Computed values

crystal; space group; functional; result
Zr4FeCu3; P4/mmm, tetragonal; DFT (r2SCAN); "Zr–Fe nearest-neighbor distance 2.77 Å; Zr–Cu nearest-neighbor distance 2.82 Å"
Sr3Ni2Zn4; C2/m, monoclinic; DFT (r2SCAN); "Ni–Zn nearest-neighbor distance 2.42 Å; Sr–Zn nearest-neighbor distance 3.15 Å"